Calculated properties

| compound | symmetry | functional | result |
|---|---|---|---|
| H1 Li1 O1 | P4/nmm | r²SCAN | unit-cell volume (Z = 2) 53.10 Å³ |
| C2 Hf3 Mo1 N4 Zr2 | Amm2 | r²SCAN | unit-cell volume (24 atoms) 285.2 Å³ |
| InGaMgO4 | R3m | PET-MAD-S 1.6+D3(BJ) (machine-learned potential) | unit-cell volume (hexagonal axes) 241.4 Å³; number of formula units Z 3 |
| Sr4CuRu3O12 (strontium copper ruthenium oxide) | I4/mmm | r2SCAN+U | unit-cell volume (40 atoms) 488.4 Å³ |
| KLaPt2S6 (potassium lanthanum platinum sulfide) | C2/m | r²SCAN | unit-cell volume (Z = 2) 544.8 Å³ |
| Al6 As5 P1 | R3 | PET-OMAD-S+D3(BJ) (machine-learned potential) | unit-cell volume (hexagonal axes) 785.7 Å³; number of atoms in the cell 36 |
| Cu3VS4 (copper vanadium sulfide) | I-42m | r2SCAN+rVV10 | unit-cell volume 280.0 Å³; number of formula units Z 2; volume per atom 17.50 Å³ |
| CaMg2F6 (calcium magnesium fluoride) | P-31m | r²SCAN | unit-cell volume 111.5 Å³; number of atoms in the cell 9; volume per atom 12.39 Å³ |